According to r2SCAN meta-GGA, hexagonal intermetallic YbHg$_3$ in P6$_3$/mmc, no. 194 has a n(Yb 5d) per atom summed over filled states of 2.5, a centroid of the occupied Yb 5d PDOS (E$_F$ = 0) of -3.39 eV, a n(Yb 4f) per atom summed over filled states of 13.8, a centroid of the occupied Yb 4f PDOS (E$_F$ = 0) of -0.41 eV, a n(Hg 5d) per atom summed over filled states of 9.9 and a centroid of the occupied Hg 5d PDOS (E$_F$ = 0) of -7.71 eV.
According to r2SCAN+U, triclinic Li$_8$Mn$_2$Pa$_2$O$_{11}$ (lithium manganese protactinium oxide) in P1, no. 1 has a n(Mn 3d) per atom summed over filled states of 5.2, an occupied Mn 3d band center relative to the valence band maximum of -2.96 eV, a n(Pa 6d) per atom summed over filled states of 1.8, an occupied Pa 6d band center relative to the valence band maximum of -4.52 eV, a n(Pa 5f) per atom summed over filled states of 1.6 and an occupied Pa 5f band center relative to the valence band maximum of -2.99 eV.
At the r2SCAN meta-GGA level, CuAlCr4S8 in F-43m shows a splitting between the top valence band and the next same-spin band of 0.00 eV.
According to r2SCAN meta-GGA, hexagonal KCr$_3$Se$_3$ (potassium chromium selenide) in P6$_3$/m, no. 176 has a K phonon band center of 92 1/cm, a Cr phonon band center of 195 1/cm and a Se phonon band center of 141 1/cm.
At the r2SCAN meta-GGA level, Ca3Ag2Au4 in C2/m shows a stiffness matrix element C$_{11}$ of 78.7 GPa, a stiffness matrix element C$_{12}$ of 72.7 GPa, a stiffness matrix element C$_{13}$ of 45.8 GPa, a stiffness matrix element C$_{22}$ of 116 GPa, a stiffness matrix element C$_{23}$ of 58.3 GPa and a stiffness matrix element C$_{33}$ of 81.1 GPa.
According to r2SCAN+U, orthorhombic CaNiOs$_2$O$_8$ (calcium nickel osmium oxide) in Cmmm, no. 65 has a density of states at the Fermi level of 0.27 per eV per atom.
According to r2SCAN+rVV10 with HSE06 band edges, Te replacing Sb (TeSb) in chalcostibite CuSbS$_2$ in Pnma, no. 62 (at the chemical potential limit most favorable to the defect) (remark: further charges may be stable) has a defect formation enthalpy with the Fermi energy at midgap of 1.65 eV.
At the r2SCAN meta-GGA level, monoclinic Zr$_4$RuSi$_4$ (zirconium ruthenium silicide) in C2/m, no. 12 shows a bulk modulus of 164 GPa.
At the r2SCAN meta-GGA level, Y5In4Ga in P4/mmm (remark: metallic, and in good metals electrons carry most of the heat) shows a B/G ratio of 2.38, a longitudinal sound velocity of 3.94 km/s, a v$_t$ of 2.05 km/s, a mean sound velocity v$_m$ of 2.29 km/s, a θ$_D$ of 231 K and a minimum lattice contribution to the thermal conductivity of 0.51 W/mK.
At the r2SCAN meta-GGA level, Y6Co2Zn in Immm shows a stiffness matrix element C$_{44}$ of 29.1 GPa, a stiffness matrix element C$_{55}$ of 32.2 GPa and a stiffness matrix element C$_{66}$ of 28.1 GPa.
According to HSE06 hybrid DFT, BiCrUO6 in P-31c has a calculated bandgap of 3.05 eV.
According to G0W0 from r2SCAN, before the exciton, CaYMgNbO6 in P21 has a calculated QP gap E$_g$ (G₀W₀, no e–h interaction) of 6.10 eV.
At the r2SCAN+U level, triclinic Fe$_2$P$_2$O$_7$ in P$\bar{1}$, no. 2 shows a heat of formation of -2.23 eV atom⁻¹.
According to r2SCAN meta-GGA, orthorhombic intermetallic Cu$_2$Au$_3$Zn in Cmmm, no. 65 has a real permittivity ε′ at 633 nm of -14 and an imaginary dielectric function ε$_2$(633 nm) of 3.5.
According to r2SCAN+SOC, neutral Sb on the Si site (SbSi) (site 2 of 2) in orthorhombic La$_5$Si$_2$Sb in Fmmm, no. 69 (32 atoms per supercell, pure elements as reference) (remark: doubtful: it includes the strain energy of another functional's geometry) has an energy of formation of -0.94 eV.
According to r2SCAN meta-GGA, the (10$\bar{1}$0) facet of hexagonal GdAgGe (gadolinium silver germanide) in P$\bar{6}$2m, no. 189 (outermost layer a half-occupied layer of GdAgGe, subsurface Ag) has an atom-projected moment m of the Gd atoms closest to the surface of 7.05 μ_B.
According to B1WC, cubic Li$_3$VTe$_4$ (lithium vanadium telluride) in P$\bar{4}$3m, no. 215 has a calculated direct band gap of 2.142 eV.
According to r2SCAN meta-GGA, ScCo on O-terminated diamond(001) has an interfacial energy of -5.64 J/m^2.
According to r2SCAN meta-GGA, rhombohedral GeZrO$_3$ in R3m, no. 160 (remark: doubtful: two programs disagree under PBEsol) has an atomic volume of 14.4 Å^3/atom.
According to r2SCAN+U, RbNa2UBr6 in R3 has an electric field gradient V$_{zz}$ at Rb of 1.94 ×10²¹ V/m², an electric field gradient asymmetry η at the rubidium nucleus of 0.00, a Rb NQCC (absolute value) of 6.27 MHz and a frequency of the uppermost Rb NQR line of 3.13 MHz.
According to r2SCAN meta-GGA, Ba4CaF10 in I4/m has an electric field gradient V$_{zz}$ at Ba of 3.75 ×10²¹ V/m², an electric field gradient asymmetry η at the barium nucleus of 0.72, a Ba NQCC (absolute value) of 21.4 MHz, a frequency of the uppermost Ba NQR line of 11.6 MHz, an electric field gradient V$_{zz}$ at Ca of 0.044 ×10²¹ V/m² and an electric field gradient asymmetry η at the calcium nucleus of 0.00.
According to r2SCAN+rVV10, monoclinic C$_{18}$H$_{17}$ClFNOS in P2$_1$, no. 4 has an electric field gradient V$_{zz}$ at O of -18.2 ×10²¹ V/m², an electric field gradient asymmetry η at the oxygen nucleus of 0.28, an O NQCC (absolute value) of 11.3 MHz, a frequency of the uppermost O NQR line of 3.33 MHz, an electric field gradient V$_{zz}$ at N of -9.95 ×10²¹ V/m² and an electric field gradient asymmetry η at the nitrogen nucleus of 0.20.
According to PET-MAD-S 1.6 (machine-learned potential), tetragonal Cs$_2$MgI$_2$Cl$_2$ in I4/mmm, no. 139 (under uniaxial strain of -1.5% in the [100] direction) has an atomic volume of 37.0 Å^3/atom.
At the MACE-MPA-0 (machine-learned potential) level, tetragonal DyRuSi$_3$ (dysprosium ruthenium silicide) in I4mm, no. 107 shows a lowest zone-centre optic mode frequency (negative when imaginary) of 88.81 1/cm.
At the r2SCAN+rVV10 level, a-As$_{20}$Ge$_{41}$Te$_{39}$ (remark: a learned potential made the glass; this method failed its lab check; its conductivities tend to be low) shows a κ$_{AF}$(600 K) of 0.165 W/mK.
At the r2SCAN and r2SCAN+rVV10 level, monoclinic Zn$_2$Sn$_2$Sb$_3$P in C2, no. 5 shows a maximum polar-mode LO frequency ω$_{LO}$ of 328 1/cm.
At the r2SCAN+rVV10 level, orthorhombic Ba$_2$LaInSe$_5$ (barium lanthanum indium selenide) in Cmc2$_1$, no. 36 shows a density of states effective mass for electrons of 0.28 m0, an effective DOS N$_c$ (T = 300 K) of 3.7e+18 cm⁻³, a splitting between the lowest and second-lowest conduction bands of 0.67 eV, an effective mass of a hole (m*$_h$) of 1.1 m0, a valence-band density-of-states effective mass of 1.5 m0 and a valence band effective density of states N$_v$ at room temperature of 4.8e+19 cm⁻³.
At the r2SCAN+rVV10 level, rhombohedral CrRhS$_3$ (chromium rhodium sulfide) in R$\bar{3}$, no. 148 shows a density of 5.06 g cm⁻³ and a cohesive energy (E$_{coh}$) of 4.58 eV atom⁻¹.
At the DFT (PBEsol) level, tetragonal AgAlSiSe$_4$ in I$\bar{4}$, no. 82 shows an atomic volume of 24.6 Å^3/atom.
At the r2SCAN meta-GGA level, YMn6Al6 in Imm2 shows a bulk modulus of 88 GPa.
According to r2SCAN meta-GGA, cubic intermetallic HfTaMo$_2$ in Fm$\bar{3}$m, no. 225 has a heat of formation of -0.07 eV atom⁻¹.
According to HSE06 hybrid DFT, NaZn3(CO3)4 in R32 has a calculated bandgap of 0.00 eV.